DFT results

According to r2SCAN, As12 Os4 Th1 (Im-3) has a distance to the next valence band of 0.07 eV.
At the r2SCAN level, O6 Pt2 Sr3 (C2/c) shows a distance to the next valence band of 0.23 eV.
At the r2SCAN level, Be1 Na2 S2 (Ibam) shows a distance to the next valence band of 0.19 eV.
At the r2SCAN level, Ba2 O5 Sb2 (Pnma) shows a distance to the next valence band of 0.00 eV.
According to r²SCAN+rVV10, Br6 Ca1 In1 Rb1 (P-31c) has a distance to the next valence band of 0.00 eV.
At the r2SCAN level, X1-Nd2SiO5 shows a distance to the next valence band of 0.00 eV.
At the r²SCAN+rVV10 level, Ag3 P2 Rb3 (R-3m) shows a distance to the next valence band of 0.00 eV.
At the r²SCAN+rVV10 level, Tl3DyBi2S6 (C2/m) shows a distance to the next valence band of 0.65 eV.
At the r2SCAN level, La2 O7 Sb1 Sc1 (Imma) shows a distance to the next valence band of 0.23 eV.
According to r2SCAN, InP4N7 (Pmn21) has a distance to the next valence band of 0.12 eV.
According to r²SCAN+rVV10, I1 Nd1 O1 (P4/nmm) has a distance to the next valence band of 0.00 eV.
According to r2SCAN, Cl3 Cu1 K1 Na1 (Cmcm) has a distance to the next valence band of 0.00 eV.
According to r²SCAN+rVV10, Cu1 In1 S1 Te1 (Cc) has a distance to the next valence band of 0.00 eV.
According to r²SCAN+rVV10, Ga1 S1 (R-3m) has a distance to the next valence band of 1.52 eV.
At the r²SCAN+rVV10 level, Cu3 Fr1 K2 P2 (R-3m) shows a distance to the next valence band of 0.00 eV.
At the r²SCAN+rVV10 level, K3 Pm1 Te6 Y2 (C2/m) shows a distance to the next valence band of 0.00 eV.
According to r2SCAN, Rb3Sr2SbO6 (C2/m) has a distance to the next valence band of 0.01 eV.
At the r2SCAN level, As1 Mg2 O6 Sb1 (Cmcm) shows a distance to the next valence band of 0.34 eV.
At the r²SCAN+rVV10 level, As2 Fr2 Pd1 (Cmcm) shows a distance to the next valence band of 0.00 eV.
According to r2SCAN, ordered BeSn0.5Si0.5P2 (I-4) has a distance to the next valence band of 0.00 eV.
At the r2SCAN level, Ca3 Cd2 O5 (C2/m) shows a distance to the next valence band of 0.00 eV.
At the r²SCAN+rVV10 level, Cl2 I1 Na1 (R-3m) shows a distance to the next valence band of 0.00 eV.
At the r²SCAN+rVV10 level, ordered Ba0.5Ca0.5Br2 (P2/c) shows a distance to the next valence band of 0.00 eV.
According to r2SCAN, Ge1 Na3 O8 Sc3 (R-3m) has a distance to the next valence band of 0.00 eV.
At the r²SCAN+rVV10 level, Br3 Sc1 (R-3) shows a distance to the next valence band of 0.00 eV.
According to r2SCAN, In1 Mg2 N4 P1 (Pmn21) has a distance to the next valence band of 0.37 eV.
According to r2SCAN, ordered Rb0.5Na1.5CuP (Pm) has a distance to the next valence band of 0.00 eV.
At the r2SCAN level, Li9Mg3(PO4)4F3 (P63) shows a distance to the next valence band of 0.01 eV.
At the r2SCAN level, Ag1 F5 Se1 (Cc) shows a distance to the next valence band of 0.00 eV.
At the r²SCAN+rVV10 level, Cl2 I1 K3 (P-3m1) shows a distance to the next valence band of 0.00 eV.
According to r2SCAN, K2 Mg1 O2 (Ibam) has a distance to the next valence band of 0.30 eV.
According to r²SCAN+rVV10, Cl8 Li3 Mg1 Tl3 (R-3m) has a distance to the next valence band of 0.39 eV.